- (1 1 0) CdSb₂ surface [Pna2₁], outermost layer Cd, subsurface CdSb₂: r²SCAN+rVV10 outer atoms move out from slab middle (Cd) -1.05 Å
- PrErO₃ [Pnma]: r²SCAN density 8.06 g/cm³, energy above competing phases 13 meV/atom
- VSn2NbS8 [P2/m], Te substituting for S (site 2 of 4), 1 in 16: rVV10 density of states within about 0.4 eV of the Fermi level 0.327 states/eV per atom, spin polarisation near the Fermi level 51.37 %, net spin moment of the cell 3.674 μB, largest spin moment on one atom 1.518 μB
- K2NiF4-type Ca2SiO4 [I4/mmm], La on Ca's site, in the growth that favours it most: r²SCAN with HSE06 band edges (remark: further charges may be stable) formation energy with Fermi level at valence band top (charge +1) -2.94 eV, formation energy with Fermi level at valence band top (charge -1) 8.52 eV